Calculated properties

GaGeO3 (P-31m), Cl_{O} center, growth conditions giving the lowest defect formation energy; r2SCAN with HSE06 band edges; defect formation energy ΔH_D,q (q = -1, E_F = E_V): 5.70 eV
ScNa2SbS4 (Imma); r²SCAN; energy separation ΔE to the next valence band: 0.13 eV
GaMg2SbN4 (Pmn21), O_{N} center, Wyckoff position 2a at (0, 0.34, 0.13), chemical potentials set by the host's decomposition phases; r2SCAN with HSE06 band edges (remark: further charges may be stable); defect formation energy ΔH_D,q (q = -1, E_F = E_V): 4.90 eV
calcium scandate (Cmcm), Ca_{i} center, growth conditions giving the lowest defect formation energy; r2SCAN with HSE06 band edges (remark: further charges may be stable); defect formation energy ΔH_D,q (q = +2, E_F = E_V): -3.38 eV; defect formation energy ΔH_D,q (q = 0, E_F = E_V): 5.44 eV
orthorhombic calcium stannate (001) on top of barium stannate (110); r2SCAN+rVV10 with HSE06 band edges; valence band step from BaSnO3 to CaSnO3: -0.0264 eV; conduction band step from BaSnO3 to CaSnO3: 1.60 eV
Pd6LaGe4 (P-6m2); r²SCAN; imaginary part of the interband dielectric function at 3 eV: 12; imaginary part of the interband dielectric function at 5 eV: 8.1
Ti2WZr2C5 (R-3m); CHGNet 0.3.0 (machine-learned potential); V/N: 11 Å³ per atom
C30H12O4 (P-1), pressurized to 8 GPa; r2SCAN+rVV10; electron effective mass m*: 1.70 m_0
C2Br3N (P21/c), pressurized to 1.5 GPa; r2SCAN+D3(BJ); electron effective mass m*: 2.07 m_0
Ni2Cu2TiLa (P-3m1); r²SCAN; formation energy: -0.2 eV/atom
Cd2SrSb2 (P-3m1), (0001) surface, Cd-terminated, with Sb beneath; r2SCAN+rVV10; mean in-plane tensile surface stress: 0.0 N/m
C26H18N4Ni (Cmc21); DD-RSH-CAM; calculated bandgap energy: 3.0 eV
Pb3Li14Rb2O14 (Immm), V_{Pb} center, 4i site at (0, 0, 0.23); r2SCAN with HSE06 band edges; PL band width W(300 K) for electron capture by the +1 state: 0.63 eV
iron diboride (Pmmn); r²SCAN; ρ_calc: 5.65 g/cm3; energy relative to the most stable decomposition products: 65 meV atom⁻¹; cohesive energy E_c: 5.79 eV/atom; density of states at the Fermi level: 0.18 per eV per atom
Mo5Ta3 (I4/mmm), (100) surface, 11.2 Å thick film; r²SCAN; surface energy γ: 3.0 J/m^2
antiperovskite SnY3C; r²SCAN; V/N: 23 Å³ per atom